{"formula": "Sr9Cu2Zn4O14", "sg": "C2/m", "case": "Zn on Sr's site, site 4i at 0.19 0 0.73, in the growth that favours it most", "xc": "r²SCAN with HSE06 band edges", "formation energy (EF = Eg/2) [eV]": 1.19}
{"formula": "Pb3Sn3S4Se2", "sg": "P3m1", "case": "+1% uniaxial strain along [0001]", "xc": "DFT (LDA)", "mean atomic volume [A^3/atom]": 24.7}
{"formula": "cerium arsenide CeAs", "sg": "#225", "xc": "r²SCAN+rVV10", "remark": "metallic, and in good metals electrons carry most of the heat", "Pugh's ratio B/G": 1.34, "longitudinal wave velocity [km s⁻¹]": 4.44, "shear wave velocity [km s⁻¹]": 2.71, "vm [km s⁻¹]": 3.00, "T_Debye [K]": 295, "theoretical minimum κL [W/m-K]": 0.60}
{"formula": "cesium potassium zinc oxide Cs₂K₄Zn₂O₅", "sg": "#12", "xc": "DFT-r2SCAN", "O 2p orbital occupancy per atom": 5.4, "normalized first moment of the occupied O 2p projected density of states about the VBM [eV]": -1.22}